SrCo2Si2O8 [#5] by PBE+U => unit cell volume 382.7 Å³, number of formula units Z 2
Na10Co4O9 [#2] by r²SCAN+U => unit cell volume (46 atoms) 645.8 Å³
GaAlAs2 [#8] by DFT-PBEsol (remark: doubtful: it relaxed to a cell whose proportions differ from the given one's by over 8%) => unit cell volume (8 atoms) 182.5 Å³
HfCl2 [P21/m] by r²SCAN+rVV10 => unit cell volume (Z = 4) 259.9 Å³, volume per atom 21.66 Å³